First-principles data

Within DFT-HSE06, S on the O site neighboring Sc on the Hf site in monoclinic hafnia (remark: the host may rearrange around S_O–Sc_Hf(+7); S_O–Sc_Hf(+7) may not be converged; S_O–Sc_Hf(+5) may not be converged; a level of S_O–Sc_Hf may be missing) is found to have a transition level above valence band (+7/+5) of 0.58 eV and a transition level below conduction band (+7/+5) of 5.11 eV.
Within DFT-r2SCAN, ordered Sr₀.₅Ca₀.₅Mg (P4/mmm) is found to have a states at the Fermi level per eV per atom of its element (Sr 4d) of 1.03 and a states at the Fermi level per eV per atom of its element (Ca 3d) of 0.89.
RbTl₂Sn₂I₇ (Imm2) was studied in r²SCAN+rVV10, where its volume equals 45 Å³/atom.
Within DFT-PBEsol, Pb5SSeTe3 (R3m) is found to have a lowest optical phonon at the zone centre (negative if imaginary) of 31.37 cm⁻¹.